First-principles data

In3GaTeSe2S (Pm) was studied in r2SCAN meta-GGA (remark: doubtful), where its electron band mass equals 0.30 m0.
Within HSE06 hybrid DFT, MgAlInTe4 (magnesium aluminum indium telluride) (Ama2) is found to have an electron band mass of 0.20 m0.
ScHOSe (P2_1/m) was studied in HSE06 hybrid DFT, where its electron band mass equals 1.10 m0.
NaCaSb (sodium calcium antimonide) (F-43m) was studied in MS2, where its electron band mass equals 0.52 m0.
Within r2SCAN meta-GGA, PbCdSe2 (P3m1) is found to have an electron band mass of 0.37 m0.
Within r²SCAN+rVV10, RbGa3Cl8 (rubidium gallium chloride) (C2/m) is found to have an electron band mass of 1.70 m0.
C17H15NO4 (P1) was studied in r²SCAN+rVV10, where its electron band mass equals 8.90 m0.
RbK2P (Fm-3m) was studied in r2SCAN meta-GGA, where its electron band mass equals 0.19 m0.
Within r²SCAN+rVV10, Tl2Ti(BO3)2 (R-3m) is found to have an electron band mass of 1.80 m0.
Within DFT (PBEsol), Na4AgI5 (sodium silver iodide) (Immm) is found to have an electron band mass of 0.28 m0.
Na2CePmS4 (P2/m) was studied in r2SCAN meta-GGA, where its electron band mass equals 0.86 m0.
Pt5PdS12 (platinum palladium sulfide) (C2/m) ([100] axis strained uniaxially by +1.6%) was studied in r²SCAN+D3(BJ), where its electron band mass equals 0.33 m0.